Computed values

NbNi2O5 (P2, monoclinic) was studied in r2SCAN+U (remark: the magnetic order is undecided), where its maximum local magnetic moment equals 1.70 μ_B, its spontaneous magnetization equals 0.00 T and its energy gain of the FM state over the most stable alternative spin configuration equals -70 meV per magnetic atom.